1. rhombohedral perovskite KNbO3: SevenNet-l3i5 (machine-learned potential) volume of the unit cell (hexagonal axes, 15 atoms) 205.3 Å³
2. Nb2MoO6 [P42/mnm]: DFT (PBEsol) volume of the unit cell (Z = 2) 204.7 Å³
3. Pt2Ge2TeS [P21]: r2SCAN+SOC volume of the unit cell 228.7 Å³, number of formula units Z 2
4. TiNi2Sb [P63/mmc]: SevenNet-0 (machine-learned potential) volume of the unit cell 119.6 Å³, number of atoms in the cell 8